According to r2SCAN meta-GGA, a neutral Pt vacancy (site 1 of 3) in Ca2HfPt4Ga3 (space group P-4m2) (30-atom cell) has a D(E) averaged from about 0.4 eV below to about 0.4 eV above E_F of 0.514 states/eV per atom. At the BLYP level, Y4TeSe2 (space group R-3m, rhombohedral) shows a D(E) averaged from about 0.4 eV below to about 0.4 eV above E_F of 0.672 states/eV per atom. According to DFT (PBEsol), the Cd_Mg defect (4-fold site) in beta′-Mg9Si5 (sublattice concentration 1/18) has a D(E) averaged from about 0.4 eV below to about 0.4 eV above E_F of 0.130 states/eV per atom. At the HISS level, CaNi2O5 (space group Pmmn, orthorhombic) shows a D(E) averaged from about 0.4 eV below to about 0.4 eV above E_F of 0.000 states/eV per atom and a max. atomic spin moment m_s of 0.851 μ_B.